DFT results

r2SCAN+rVV10 with HSE06 band edges run on Fm-3m Pt(100) on Cmcm SnSe(010) (remark: this method failed a lab check: a barrier's change between two metals on one substrate) finished: E_c − E_F at the interface = 0.0784 eV, E_F − E_v at the interface = 0.411 eV
r2SCAN run on tetragonal RuLiBr4 (space group I-4, no. 82) (remark: doubtful) finished: reciprocal of the direction-averaged inverse hole effective mass = 3.187 mₑ
r2SCAN+rVV10 and r2SCAN run on orthorhombic HfGeTe4 (space group Cmc21, no. 36) finished: 44 component of the elastic stiffness tensor in Voigt notation = 19.9 GPa, 55 component of the elastic stiffness tensor in Voigt notation = 23.7 GPa, 66 component of the elastic stiffness tensor in Voigt notation = 15.3 GPa
r2SCAN run on trigonal Zn8Mg3Ca (space group P3m1, no. 156) finished: absorption cross section per unit volume of a small sphere in water from 400 to 700 nm = 9.1 μm²/μm³, absorption cross section per unit volume of a small sphere in water from 700 to 1350 nm = 2.7 μm²/μm³